- BiAl3O6 (P-1, No. 2): r2SCAN+rVV10 net magnetic moment 0.00 μB per formula unit